Computed values

- Al8As3PSb4 (C2): GW (G0W0 from r2SCAN) calculated band gap 1.82 eV